LaTlO2 (R-3m, rhombohedral) by DFT (r2SCAN) => net magnetization 0.00 μ_B/atom
LaCuSb2O7Cl (P4/mmm) by HSE12s => net magnetization 0.08 μ_B/atom
Zr2MnGe2 (P4/mbm) by DFT (r2SCAN) => net magnetization 0.56 μ_B/atom
MnNiIr2 (I-4m2) by DFT (r2SCAN) => net magnetization 0.00 μ_B/atom
Ti2NbIn2 (C2/m) by DFT (r2SCAN) => net magnetization 0.00 μ_B/atom
L21 Ir2MnSi by TPSS => net magnetization 1.26 μ_B/atom
TlCeTeS (R3m) by r²SCAN+rVV10 => net magnetization 0.00 μ_B/atom
Sn6Mg2Na4B9N9Se16 (P-6m2, hexagonal) by r²SCAN+rVV10 => net magnetization 0.00 μ_B/atom
MoCuKS4 (I-4, tetragonal) by DFT (r2SCAN) => net magnetization 0.00 μ_B/atom
GaInCo4Y4 (C2, monoclinic) by r²SCAN+rVV10 => net magnetization 0.19 μ_B/atom
RbMnAs (P4/nmm) by BEEF-vdW => net magnetization 0.00 μ_B/atom
Ni8Sb (I4/mmm, tetragonal), (101)-oriented surface, slab thickness = 12.9 Å by DFT (PBEsol) => net magnetization 0.27 μ_B/atom
InZnAsS (R3m, rhombohedral) by r²SCAN+rVV10 => net magnetization 0.00 μ_B/atom
Mo3S7Br4 (R-3m, rhombohedral) by r²SCAN+D4 => net magnetization 0.00 μ_B/atom
C15 ZrCr2 (Fd-3m) by LAK (remark: in its own antiferromagnetic order) => net magnetization 0.00 μ_B/atom
SbO3H (Fdd2, orthorhombic) by DFT (r2SCAN) => net magnetization 0.00 μ_B/atom
U2Tl2Se5 (Cmce, orthorhombic) by r²SCAN+rVV10 => net magnetization 0.44 μ_B/atom
AgHfTeO6 (C2/c) by DFT (r2SCAN) => net magnetization 0.00 μ_B/atom
Fe5W4Ge (P4/mmm, tetragonal) by DFT-LDA => net magnetization 0.68 μ_B/atom
VZrHf2N4 (Pmmm, orthorhombic), in the unit cell of Hf2ZrTiN4 by optB86b-vdW => net magnetization 0.00 μ_B/atom
FeCs2F6 (P-3m1, trigonal), (11-20)-oriented surface, slab thickness = 6.1 Å by DFT (PBEsol) => net magnetization 0.44 μ_B/atom
Bi5LaO9 (Cm, monoclinic) by r²SCAN+rVV10 => net magnetization 0.00 μ_B/atom
Sr12MgZn5 (Immm) by DFT (r2SCAN) => net magnetization 0.00 μ_B/atom
Cr2MoV2 (R-3m, rhombohedral) by DFT (r2SCAN) => net magnetization 0.00 μ_B/atom